formula  space group  method  result
AcAgTeO₆  P312, trigonal  r2SCAN  unit-cell volume 135.3 Å³; number of atoms in the cell 9
Mg₃SbN  Pm3̄m, cubic  r2SCAN+rVV10  volume of the unit cell 81.40 Å³; number of atoms in the cell 5
NaUGeO₅  C2/c, monoclinic  r2SCAN+U  conventional cell volume (32 atoms) 472.6 Å³
Ga3AlAsP3  Pmm2  PBEsol  unit-cell volume 166.3 Å³; number of atoms in the cell 8; volume per atom 20.79 Å³
Lu₃HfPd₄  Cm, monoclinic  PBEsol  cell volume V (16 atoms) 314.4 Å³
Ni₃InSn₂  P6/mmm, hexagonal  r2SCAN  unit-cell volume 102.3 Å³; number of formula units Z 1
rocksalt MgSe  Fm3̄m, cubic  LDA  cell volume (Z = 4) 161.3 Å³
LuPaO₄  P4/mmm, tetragonal  HSE06  unit-cell volume 74.76 Å³; number of formula units Z 1